formula & symmetry & method & result \\
\hline
Mn5Ga3 & No. 65 & r²SCAN & ρ × λ (worst axis) 26.1 ×10⁻¹⁶ Ω m² \\
Co2MnSi & No. 123 & r²SCAN & ρ × λ (worst axis) 16.0 ×10⁻¹⁶ Ω m²; spin polarisation of the current 100 % \\
Sc2NiZn16 & No. 160 & r²SCAN & ρ × λ (worst axis) 21.2 ×10⁻¹⁶ Ω m² \\
Y3Pd2Zn3 & No. 189 & r²SCAN & ρ × λ (worst axis) 32.1 ×10⁻¹⁶ Ω m² \\